First-principles data

Y2Co7 intermetallic (space group R-3m, rhombohedral) by r²SCAN → energy above hull 35 meV/atom, cohesive energy 4.68 eV/atom, density 7.57 g/cm³